W3Mo3B4 in Amm2 was studied in r2SCAN meta-GGA, where its N(EF) equals 0.45 per eV per atom.

Within OFR2, MgCd4Se2Te3 in No. 160 is found to have a volume per atom of 31 Å³/atom.

Within r2SCAN meta-GGA, CoIn3 in No. 136 is found to have a mean Co on-site force constant of 129 N/m and a mean In on-site force constant of 93 N/m.

The (11-20) facet of Ba6NiCu in No. 163 (7.6 Å film) was studied in r2SCAN+rVV10, where its computed bandgap energy equals 0.0 eV.